crystal	space group	theory	remark	result
tetragonal Ti12CuGa3	P4/mmm	r2SCAN	-	total magnetic moment 0.00 μB per formula unit
cubic FeAl	Pm-3m	r2SCAN	other calculations of this phase find no net moment	magnetic moment 1.90 μB/formula unit
CuInCr4S8	F-43m	vdW-DF-cx	other calculations of this phase find no net moment	net moment per formula unit 11.91 μB
monoclinic Rh2Pt6Cu	C2/m	r2SCAN	-	net magnetic moment 3.25 μB per formula unit
Nb3SiC	Cmcm	r2SCAN	-	magnetic moment per formula unit 0.00 μB
monoclinic AgCuMgSiS4	Pc	r2SCAN	-	net moment 0.00 μB/formula unit
monoclinic BiP9	P2_1/c	HSE06	-	total magnetic moment 0.00 μB per formula unit
rhombohedral RuReO6	R-3	r2SCAN	-	net moment per formula unit 0.00 μB
tetragonal Cs2UOCl4	P4/mmm	r2SCAN	-	magnetic moment 0.00 μB/formula unit
hexagonal RbHf6O2(CN2)3F15	P-6m2	r²SCANh	-	net moment per formula unit 0.00 μB
trigonal Fe3CoPdCu	P3m1	PBEsol	another spin order may be lower	net magnetic moment 9.71 μB per formula unit
cubic RhPt6Ge	Fm-3m	r2SCAN	-	net magnetisation per formula unit 0.00 Bohr magnetons